First-principles data

With DFT-r2SCAN, we obtain for ErScZr2Ru4 (space group P4/mmm) an atomic volume of 17.4 Å³ per atom.